Simulation summary

r²SCAN+rVV10 predicts that Fm-3m praseodymium dihydride (110) on Fm-3m tantalum nitride (100), coincidence cell 2 has a work of separation of 1.66 J/m², a shortest distance across of 1.87 Å and a contact potential of -1.25 eV.

r2SCAN gives monoclinic O<sub>6</sub>PbTaY (space group C2/c) a net moment of 0.00 μB per atom.

r²SCAN+rVV10 predicts that a (131)-oriented orthorhombic C<sub>2</sub>F<sub>5</sub>N<sub>2</sub>Sb surface (space group Cmcm) has a surface energy of 0.14 J/m².

PET-MAD-S 1.6 (machine-learned potential) predicts that tetragonal Li<sub>2</sub>O<sub>4</sub>PTl (space group I-42m) (-1.5% uniaxial strain along [100]) has an energy relative to the unstrained cell of 0.280 meV/atom and a uniaxial stress, positive in tension of -0.532 GPa.

rVV10 predicts that triclinic C<sub>6</sub>H<sub>2</sub>B<sub>2</sub>F<sub>2</sub>Se<sub>4</sub> (space group P-1) has a bulk modulus of 13 GPa.

r2SCAN gives orthorhombic AuCa<sub>2</sub>Pt<sub>2</sub> (space group Immm) a shear modulus of 31.5 GPa, a Young's modulus of 85.0 GPa, a Poisson ratio of 0.35, a density of 10.3 g/cm³, a hydrostatic bulk modulus of 91.3 GPa and a universal anisotropy index of 0.83.

r2SCAN gives monoclinic Pd<sub>2</sub>Sb<sub>2</sub>ScY (space group Pm) a volume of 22.5 Å³ per atom.

r2SCAN predicts that Sr2MgNiSn6 (space group P-3m1) has a field gradient Vzz (Sn) of 2.04 ×10²¹ V/m² and a field gradient's asymmetry (Sn) of 0.82.

r2SCAN gives rhombohedral AlB<sub>3</sub>Ba<sub>3</sub>O<sub>9</sub> (space group R-3) an energy above hull of 2 meV/atom, a cohesive energy of 6.40 eV/atom and a density of 4.96 g/cm³.

r2SCAN gives orthorhombic BaGe<sub>4</sub>Rh<sub>2</sub>S<sub>6</sub> (space group Pbca) (at 600 K) a lattice thermal conductivity of 1.8 W/(m K), an isotopically pure lattice thermal conductivity of 1.8 W/(m K), a lattice thermal conductivity in 100 nm grains of 1.3 W/(m K), a lattice thermal diffusivity of 0.89 mm²/s, an isochoric heat capacity of 2.01 MJ/(m³ K) and a heat capacity weighted anharmonic linewidth percent of frequency of 2.2.

r2SCAN gives tetragonal AmBi<sub>2</sub>BrO<sub>4</sub> (space group P4/mmm) a mean Bader charge (Bi) of 1.86 e, a mean Bader charge (Am) of 2.13 e, a mean Bader charge (O) of -1.28 e and a mean Bader charge (Br) of -0.72 e.

LDA gives Mg2Sn2P3As (space group C2) (+0.75% biaxial strain in the (001) plane) an energy relative to the unstrained cell of 0.805 meV/atom and a mean in-plane stress, positive in tension of 0.677 GPa.